Calculated properties

Conduction-band electrons in C₁₆H₁₆CdO₁₀S (space group C2) was studied in r2SCAN + SOC (remark: The electrons are so heavy that they may hop rather than move in bands, which the calculation assumes), where its thermopower at 900 K for a doping level of 1e+18 cm⁻³ equals -748 μV K⁻¹, its thermopower at 900 K for a doping level of 1e+19 cm⁻³ equals -550 μV K⁻¹, its thermopower at 900 K for a doping level of 1e+20 cm⁻³ equals -350 μV K⁻¹ and its thermopower at 900 K for a doping level of 1e+21 cm⁻³ equals -140 μV K⁻¹.
Pd₆PtGe₂ (space group R-3m) was studied in r2SCAN, where its Pd 4d projected DOS at the Fermi level (states/eV per Pd atom) equals 0.30, its Pt 5d projected DOS at the Fermi level (states/eV per Pt atom) equals 0.57, its Ge 4s projected DOS at the Fermi level (states/eV per Ge atom) equals 0.078 and its Ge 4p projected DOS at the Fermi level (states/eV per Ge atom) equals 0.35.